AcPa2O6 in P-3m1, trigonal
functional: r²SCAN
states at Fermi level with spin-orbit coupling: 0.49 per eV per atom

ordered Ba0.5Sr0.5PtGaSn2 in Amm2, orthorhombic
functional: PET-OMat-S (machine-learned potential)
formation energy: -0.7 eV per atom

ordered Nb2Sn0.5Ge0.5B in P-6m2, hexagonal
functional: r²SCAN
mean Bader basin volume (Nb): 14.1 Å³
mean Bader basin volume (Sn): 24.2 Å³
mean Bader basin volume (Ge): 19.8 Å³
mean Bader basin volume (B): 12.5 Å³

Rb5PaSe5 in C2/m
functional: r2SCAN+rVV10 shifted to the HSE06 gap
refractive index at long wavelengths: 2.06
electronic permittivity: 4.24
refractive index at 589 nm: 2.25
birefringence at long wavelengths: 0.036
birefringence at 589 nm: 0.154
onset of direct absorption at 1 per μm: 2.64 eV